Within r2SCAN, harmonic, at constant volume, LiAl4O5(OH)3 (space group R3m) is found to have a molar heat capacity at constant volume at 298 K (harmonic, r²SCAN) of 221 J/(mol K).